DFT results

glassy HfO (atomic ratio Hf:O = 33.3:66.7), aluminum on the hafnium site (Al_{Hf}), average over sites by HSE06 (remark: this method missed its lab check; a learned potential made the glass; only 1 of 6 sites gave a value) => vertical trap level above the valence band edge for q = -1 → 0 0.03 eV, vertical (Franck–Condon) -1 → 0 transition level below the CBM 5.58 eV
AgC4N3 in Ima2 by r2SCAN+rVV10 => energy of the next band above the CBM at the same k-point, relative to the CBM 0.24 eV, closest approach in energy of the top valence band to the next lower band around the VBM 0.01 eV, mh* along the lightest direction 1.19 m0, maximum eigenvalue of the hole effective-mass tensor 6.38 m0, energy separation between the VBM and the opposite-spin valence band edge 0.00 eV, separation ΔE between the top valence band and the next lower band at the hole band edge 0.35 eV